According to HSE, Ca4NH5 (P-3m1) has a theoretical bandgap of 1.3 eV.
According to HSE, Cu4BaP2 (Cmmm) has a theoretical bandgap of 0.0 eV.
According to r2SCAN0, Al4PAsBiSb (Pm) has a theoretical bandgap of 1.6 eV.
At the HSE level, HfZnBa2Te5 (Cmc2_1) shows a theoretical bandgap of 0.8 eV.
At the r²SCAN level, NbHfSi2 (P4/mbm) shows a theoretical bandgap of 0.0 eV.
According to r²SCAN, Sn2CaBa (Cmcm) has a theoretical bandgap of 0.0 eV.
At the HSE level, a random solid solution of CdxRh1−xSe (x = 0.875) (P6_3mc) shows a theoretical bandgap of 0.8 eV.
At the revM11 level, CO2 (C2/c) (at 1.5 GPa) shows a theoretical bandgap of 13.6 eV.